Calculated properties

We ran HSE06 + SOC on positive charge carriers (holes) in ZnBeTe2 in #122 and found that its Seebeck coefficient (1e+18 cm⁻³ doping, 600 K) is 540 μV/K, its Seebeck coefficient (1e+19 cm⁻³ doping, 600 K) is 344 μV/K, its Seebeck coefficient (1e+20 cm⁻³ doping, 600 K) is 163 μV/K and its Seebeck coefficient (1e+21 cm⁻³ doping, 600 K) is 56 μV/K.